When Sr2Ni4GaGe (space group P2_1/m, No. 11) is calculated with PET-OMat-S (machine-learned potential), the conventional cell volume (16 atoms) is 311.8 Å³ and the volume per atom is 19.49 Å³.
We ran PBE on Cu2CdZnO4 (space group Cm, No. 8) and found that its conventional cell volume is 208.0 Å³ and its number of formula units Z is 2.